Simulation summary

| Compound | Space group | Functional | Remark | Result |
|---|---|---|---|---|
| tetragonal Fe2Ni9Rh | P4/mmm | r2SCAN | - | unit-cell volume (12 atoms) 133.0 Å³ |
| trigonal TiMo3Se4Te4 | P3m1 | PBE+D3(BJ) | - | volume of the conventional unit cell (Z = 1) 264.5 Å³ |
| tetragonal Ti2TaIr | P42/mmc | r²SCAN+rVV10+SOC | - | volume of the conventional unit cell 127.3 Å³; number of atoms in the cell 8; volume per atom 15.92 Å³ |
| tetragonal NbTiC2 | P4/mmm | r²SCAN+D3(BJ)-ATM | - | cell volume V (Z = 1) 42.65 Å³; volume per atom 10.66 Å³ |
| TiCo2Ni | I-4m2 | GAM | doubtful | unit cell volume (Z = 2) 96.13 Å³ |
| tetragonal MgMoPd6 | P4/mmm | PBEsol | - | cell volume 117.7 Å³; number of formula units Z 1 |
| trigonal GeSi2C2Sn | P3m1 | MACE-MPA-0 (machine-learned potential) | - | conventional cell volume 192.6 Å³; number of atoms in the cell 12 |
| orthorhombic SrIrGe3 | Fmm2 | r2SCAN | - | volume of the conventional unit cell (20 atoms) 405.3 Å³ |
| orthorhombic BiVO4 | Cmcm | r2SCAN | - | unit cell volume 384.7 Å³; number of atoms in the cell 24 |
| MoN2 | P63/mmc | r2SCAN | - | unit cell volume 56.81 Å³; number of formula units Z 2 |
| cubic Tl2NaIrF6 | Fm-3m | PET-MAD-S 1.6 (machine-learned potential) | - | unit cell volume 620.2 Å³; number of atoms in the cell 40; volume per atom 15.51 Å³ |
| cubic Ba2ZrRuO6 | Fm-3m | PBE | - | volume of the conventional unit cell 564.2 Å³; number of atoms in the cell 40; volume per atom 14.10 Å³ |
| tetragonal CaCrRh2 | P4/mmm | r2SCAN | - | unit-cell volume (Z = 1) 65.76 Å³ |
| trigonal Cs2ThBr6 | P-3m1 | PET-OMat-S (machine-learned potential) | - | cell volume (9 atoms) 380.1 Å³ |
| tetragonal ScLa2Y | P4/mmm | HSEsol | - | volume of the unit cell 130.9 Å³; number of atoms in the cell 4 |
| monoclinic ZnGeAsSb | Cc | PBEsol | - | unit cell volume 401.3 Å³; number of formula units Z 4; volume per atom 25.08 Å³ |